crystal & space group & functional & remark & result \\
\hline
CoIr3Ni2Si3 & P3m1 & rSCAN & another spin order may be lower & magnetic moment 2.26 μB/formula unit \\
SrCaCr(PO4)2 & P-1 & r²SCAN+U & - & magnetic moment 0.00 μB/formula unit \\
Na2La2O2Br5 & C2/m & r2SCAN & - & net magnetic moment per formula unit 0.00 μB \\
SmIr2Sn2 & I4/mmm & LDA (VWN) & another spin order may be lower & total spin moment 5.87 μB per formula unit \\
Mg6Ni23 & Fm-3m & r2SCAN & - & magnetic moment per formula unit 10.61 μB \\
Ir3Ga2Sn2 & I4/mmm & r2SCAN & - & magnetic moment 0.00 μB/formula unit \\
MgY2VO6 & P21/c & r2SCAN & other calculations of this phase find no net moment & magnetic moment 1.0 μB/formula unit \\
Ca2GaVO6 & Fm-3m & r2SCAN & - & net moment 0.00 μB per formula unit \\
GdCuAs2 & P4/nmm & r2SCAN & - & magnetic moment per formula unit 0.00 μB \\
Cd2NiO3 & P-3m1 & r2SCAN & other calculations of this phase find no net moment & total magnetic moment 2.00 μB per formula unit \\
ScTi2Ru3 & Cmmm & r2SCAN & - & magnetic moment 0.00 μB per formula unit \\
La2Pt8As & Amm2 & r2SCAN & - & magnetic moment per formula unit 0.00 μB \\